Simulation summary

Mg30CoVO32 (P4/mmm) / r2SCAN+U / Co 3d PDOS per atom integrated over occupied states: 7.2 / normalized first moment of the occupied Co 3d projected density of states about the VBM: -4.59 eV / V 3d PDOS per atom integrated over occupied states: 3.6 / normalized first moment of the occupied V 3d projected density of states about the VBM: -1.07 eV / O 2p PDOS per atom integrated over occupied states: 5.5 / normalized first moment of the occupied O 2p projected density of states about the VBM: -4.86 eV
C30H30N8O6 (P-1) / r2SCAN+rVV10 shifted to the HSE06 gap / 589 nm refractive index along an indicatrix axis inclined at 19° to b: 1.53 / refractive index at 589 nm for light polarized at 31° to a: 1.87 / n (λ = 589 nm, E at 29° to c): 2.23
AgZnGaS3 (Cm), temperature: 300, mass of: S, mass: 79.0 / Boltzmann equation in r2SCAN+rVV10, with S's mass set to 79 / off-diagonal share of the phonon thermal conductivity at 300 K from r2SCAN Boltzmann transport with one atomic species assigned a different mass: 4.12 % / Γ_4ph/Γ_total of heat-carrying phonons at 300 K (r2SCAN, BTE, mass of one element changed): 25.5 % / mean free path above which phonons carry half of the heat at 300 K (Boltzmann transport equation, r²SCAN, altered mass for one element): 52.5 nm / κ_L along a at 300 K (BTE, r2SCAN, one element's mass modified): 2.46 W m-1 K-1 / b-direction κ_ph at 300 K from the Peierls–Boltzmann equation at the r²SCAN level, with one element assigned a different atomic mass: 3.26 W m-1 K-1 / κ_L along c at 300 K (r2SCAN BTE, mass of one atomic species changed): 2.41 W m-1 K-1
AgIn3Sb2Te2 (P-4m2) / HSE06 hybrid DFT / calculated E_g^dir: 0.41 eV / calculated E_g (with SOC): 0.18 eV / crystal density: 5.69 g/cm3 / ΔE vs. competing phases: 7 meV per atom
MgSiF6 (R-3) / r2SCAN+rVV10 / formation energy per atom: -3.65 eV per atom
Sr2Cu(PO4)2 (C2/m) / r2SCAN meta-GGA / energy offset ΔE to the next same-spin valence band: 0.44 eV
Tl2Ca2US6 (C2/m) / r2SCAN+rVV10 / Tl 6s PDOS per atom integrated over occupied states: 1.9 / normalized first moment of the occupied Tl 6s projected density of states about the VBM: -3.57 eV / Tl 6p PDOS per atom integrated over occupied states: 0.9 / U 6d PDOS per atom integrated over occupied states: 2.9 / U 5f PDOS per atom integrated over occupied states: 2.8 / normalized first moment of the occupied U 5f projected density of states about the VBM: -1.04 eV
HgZn2SeTe2 (Imm2) / PBEsol+D3(BJ) / reciprocal of the direction-averaged inverse hole effective mass: 0.082 m_e
Ba3Pt8Ag (R3m) / r2SCAN meta-GGA / optical absorption per unit volume of a small spherical particle in water between 400 and 700 nm: 17 μm²/μm³ / optical absorption per unit volume of a small spherical particle in water between 700 and 1350 nm: 5.8 μm²/μm³
Hg2Cd4SeTe5 (P3m1) / SOGGA / lowest optical phonon frequency at Γ (imaginary shown as negative): 14.98 1/cm
C12H8MnN2Se3Sn (P-1) / r2SCAN+rVV10 / formation energy per atom: -0.10 eV per atom
MnFeCoPd (P4mm), (110) facet, film 3.8 angstroms in thickness / HSE06 hybrid DFT / density of states N(E) averaged over approximately E_F ± 0.2 eV: 0.252 states/eV per atom / electron spin polarization in an energy window around E_F: 0.06 % / largest single-site spin moment (m_max): 4.187 μ_B
Sn2OF2 (C2/m) / r2SCAN+rVV10 / single-crystal elastic constant C11: 61.3 GPa / single-crystal elastic constant C12: 6.6 GPa / single-crystal elastic constant C13: 31.6 GPa / single-crystal elastic constant C22: 39.3 GPa / single-crystal elastic constant C23: 9.6 GPa / single-crystal elastic constant C33: 51.7 GPa
Ca4PtAu3 (Pmm2) / r2SCAN meta-GGA / real permittivity ε′ at 633 nm: 0.56 / imaginary part of the relative permittivity at 633 nm: 10
a-SnO2, copper substitutional on tin, site average / HSE06 hybrid DFT (remark: this method missed its lab check; a learned potential made the glass; often inside a band) / -1 → -2 charge transition level above the valence band top, atoms fixed in the relaxed structure of charge state -1: 2.85 eV / -1 → -2 charge transition level below the conduction band bottom, atoms fixed in the relaxed structure of charge state -1: -0.52 eV
YCu11Al (C2/m) / r2SCAN meta-GGA / ω_p: 5.13 eV / square root of the mean-square Fermi velocity: 6.15 ×10⁵ m/s / bulk resistivity × electron mean free path: 12.3 ×10⁻¹⁶ Ω m² / ħω_p,min: 4.40 eV / Drude plasma energy (maximum over directions): 5.48 eV / ρλ along the most favorable axis: 11.0 ×10⁻¹⁶ Ω m²
Cs4CuSb2Br12 (C2/m), 121Sb Mössbauer spectrum / r2SCAN+rVV10 / Sb IS vs. InSb: -7.28 mm/s / nuclear quadrupole coupling constant of antimony: 1.51 mm/s / Sb-site V_zz: -3.44 ×10²¹ V/m² / electric field gradient asymmetry η at the antimony nucleus: 0.46
Cs2RbOCl (Cmcm), nitrogen substitutional on oxygen, 1 out of 6 / HSE06 hybrid DFT / calculated maximum gap around the Fermi energy: 1.282 eV / calculated gap between the highest occupied and lowest unoccupied levels: 1.282 eV / total spin moment per cell: 1 μ_B / largest single-site spin moment (m_max): 0.904 μ_B
Ba3V2S8 (R-3m), electrons / HSE06 + spin-orbit coupling / S at carrier concentration 1e+18 cm⁻³ and T = 900 K: -769 μV K⁻¹ / S at carrier concentration 1e+19 cm⁻³ and T = 900 K: -571 μV K⁻¹ / S at carrier concentration 1e+20 cm⁻³ and T = 900 K: -372 μV K⁻¹ / S at carrier concentration 1e+21 cm⁻³ and T = 900 K: -173 μV K⁻¹
VAu (P4/nmm), at a pressure of 16 GPa / BEEF-vdW (remark: doubtful: the cells may be in different spin or electronic states, so their differences needn't come from the stated change) / lowest optical phonon frequency at Γ (imaginary shown as negative): 99.53 1/cm
CaSn2Ge (P4/mmm) / r2SCAN meta-GGA / unscreened Drude plasma frequency ħω_p: 5.79 eV / unscreened plasma energy (minimum over polarisation directions): 5.68 eV / lowest plasmon energy ħω_pl: 13.91 eV / −Re(ε)/Im(ε) at a wavelength of 633 nm: 1.3 / absorptance averaged over the solar spectrum in the opaque limit: 18 % / luminous transmittance T_lum for a 10 nm thin film: 16 %
C16H18Cl2N2OZn (P-1) / r2SCAN+rVV10 / C 2p PDOS per atom integrated over occupied states: 2.8 / normalized first moment of the occupied C 2p projected density of states about the VBM: -5.00 eV / O 2p PDOS per atom integrated over occupied states: 4.1 / normalized first moment of the occupied O 2p projected density of states about the VBM: -5.18 eV / Cl 3p PDOS per atom integrated over occupied states: 5.7 / normalized first moment of the occupied Cl 3p projected density of states about the VBM: -1.75 eV
CuAl3P2Se2 (P-4m2), (001) facet, terminated by a half layer of Cu over Se, from the bulk band edges / HSE06 hybrid DFT / E_vac − E_CBM: 3.51 eV
HfVSe2Te2 (P-6m2) / BEEF-vdW / lowest optical phonon frequency at Γ (imaginary shown as negative): 17.59 1/cm
ordered Ga0.75Al0.25P (R3m), uniaxial strain ∥ [0001]: -1.6% / r2SCAN meta-GGA / E(ε) − E(0): 2.967 meV per atom / uniaxial stress σ (positive in tension): -2.766 GPa
wurtzite ZnO / HSE06, on the structure from r2SCANh, of the electrons alone, at long wavelengths / refractive index from the HSE06 hybrid functional: 1.931 / birefringence at the HSE06 level: 0.014; vs measured: refractive index = 2 (wurtzite, 300 K), size of the birefringence = 0.016 (zincite, at 589 nm, uniaxial positive)
Ca3Au7Ge4 (C2/m) / r2SCAN meta-GGA / electronic density of states N(E_F) with SO coupling: 0.33 per eV per atom
TaRu2Rh (P4/mmm) / r2SCAN meta-GGA / DOS at E_F: 0.93 per eV per atom
MoGa (P4/nmm) / r2SCAN meta-GGA / mean imaginary part of the interband dielectric function from 800 to 2500 nm: 15
CsMnF4·2H2O (C2/c) / r2SCAN+U / spin splitting between the valence band edges: 1.65 eV / fully spin-polarised energy range at the bottom of the conduction band: 1.97 eV
PdS(001)/TeO2(101) / r2SCAN+rVV10 / separation work: 0.63 J m-2 / shortest nearest-neighbor distance across the interface: 2.16 Å / interfacial dipole: 0.92 eV
BaMg3Zn (P63/mmc) / r2SCAN meta-GGA / lightness (L*): 82 / CIELAB red-green coordinate a*: -1 / color parameter b*: -2 / C*: 2